First-principles data

r²SCAN+rVV10, an upper bound predicts that As2 La1 (space group #9) has a potential well depth ΔE of the polar state of 59.2 meV per atom and a polarization switching barrier of 59.2 meV per atom. r²SCAN gives Au1 Bi2 O4 Pr1 (space group #123) a potential well depth ΔE of the polar state of 0.0 meV per atom and a polarization switching barrier of 0.0 meV per atom.